First-principles data

Q: What does PBEsol give for Hg2SiSeS3 (P1) (remark: doubtful)?
A: The ε(0) is 15.7.

Task: estimate the PBEsol result for CsAlS2 (C2/c, No. 15).
Answer: ε(0) 7.9

Task: estimate the r²SCAN+U and HSE06 result for monoclinic FeNbO4 (P2/c).
Answer: ε(0) 29.4

Task: estimate the PBEsol result for Cs4Na4PoTe3 (I4mm, No. 107).
Answer: ε(0) 8.8

Task: estimate the r2SCAN result for CaZn2Ti2O7 (Imm2, No. 44).
Answer: ε(0) 16.7

Task: estimate the r²SCAN and r²SCAN+rVV10 result for Sr6Se5 (C2/m).
Answer: ε(0) 12.6

Task: estimate the PBEsol+U result for cubic spinel cadmium dichromium tetraoxide (remark: on the crystal relaxed again in that).
Answer: ε(0) 10.4

Task: estimate the PBEsol result for calcium hafnium oxide (R-3, No. 148).
Answer: ε(0) 13.9

Q: What does PBEsol give for Ba5Sb3P (Cmc2_1, No. 36) (remark: doubtful)?
A: The ε(0) is 24.6.

Q: What does r2SCAN give for Ba4Ir3NbO12 (R-3m, No. 166)?
A: The ε(0) is 26.1.

Task: estimate the PBEsol result for BeMg3SeS3 (Cm, No. 8).
Answer: ε(0) 7.8

Q: What does r²SCAN+U and HSE06 give for Ca2TiTaO6 (P2_1/m, No. 11)?
A: The ε(0) is 26.6.